DFT results

| Formula | Symmetry | Functional | Remark | B/G | Longitudinal elastic wave velocity (vl) [km/s] | Transverse acoustic velocity [km/s] | Average acoustic velocity [km/s] | θD [K] | Minimal lattice thermal conductivity (k_min) [W m⁻¹ K⁻¹] |
|---|---|---|---|---|---|---|---|---|---|
| Cs3PaTe4 | Cmmm | r2SCAN+rVV10 | - | 1.99 | 2.53 | 1.38 | 1.54 | 128 | 0.23 |
| magnesium manganese silicate olivine | - | r2SCAN+U | - | 2.06 | 7.61 | 4.13 | 4.61 | 616 | 1.8 |
| Y2Pt2Zn15 | R-3m | r2SCAN | metallic, and in good metals electrons carry most of the heat | 2.27 | 4.38 | 2.31 | 2.58 | 307 | 0.80 |
| La8SnBi5 | I-4 | r2SCAN+rVV10 | metallic, and in good metals electrons carry most of the heat | 1.93 | 3.37 | 1.87 | 2.08 | 191 | 0.38 |
| PrAlSi2 | P-3m1 | r2SCAN | metallic, and in good metals electrons carry most of the heat | 1.96 | 5.56 | 3.07 | 3.42 | 368 | 0.85 |
| La5NiSn2 | Pbam | r2SCAN | metallic, and in good metals electrons carry most of the heat | 2.16 | 3.50 | 1.87 | 2.09 | 196 | 0.40 |
| Ba3Hf2ZrO9 | P-3m1 | r2SCAN | - | 1.59 | 6.40 | 3.75 | 4.15 | 505 | 1.3 |
| Mg6ZnIn | P4/mmm | r2SCAN | metallic, and in good metals electrons carry most of the heat | 2.05 | 4.82 | 2.62 | 2.92 | 315 | 0.74 |
| Ba3(VO)2(PO4)4 | P-1 | r2SCAN | - | 1.71 | 5.09 | 2.92 | 3.24 | 399 | 1.0 |
| Chevrel-phase YbMo6S8 | - | r2SCAN | - | 2.38 | 4.43 | 2.30 | 2.57 | 290 | 0.72 |
| VNiRuRh | Pmmm | r2SCAN | metallic, and in good metals electrons carry most of the heat | 1.93 | 6.69 | 3.71 | 4.13 | 528 | 1.4 |
| Ag2Mn3S6 | C2/m | r2SCAN | metallic, and in good metals electrons carry most of the heat | 2.62 | 3.99 | 2.01 | 2.25 | 252 | 0.63 |
| Mg2Ag3Zn4 | C2/m | r2SCAN | metallic, and in good metals electrons carry most of the heat | 3.77 | 3.91 | 1.73 | 1.95 | 230 | 0.64 |
| Ca3Pt2Zn2P4 | P-3m1 | r2SCAN | metallic, and in good metals electrons carry most of the heat | 2.05 | 5.02 | 2.73 | 3.04 | 336 | 0.80 |
| Bi2SnSe4 | Cmcm | r2SCAN+rVV10 | - | 4.16 | 2.85 | 1.21 | 1.37 | 134 | 0.31 |
| LaAu2Al5 | Immm | r2SCAN | metallic, and in good metals electrons carry most of the heat | 1.93 | 4.90 | 2.72 | 3.02 | 336 | 0.80 |